AgSn2 (Fm-3m) by PET-OMAD-S (machine-learned potential) -> volume of the conventional unit cell (Z = 4) 297.0 Å³, volume per atom 24.75 Å³